DFT results

[r2SCAN+rVV10] SnO monolayer/NbS2 interface: unrelaxed separation energy per unit area = 0.279 J/m², interface distance d = 3.32 angstrom, contact work function = 6.30 eV, E_vac(with sheet) − E_vac(without sheet) = -0.925 eV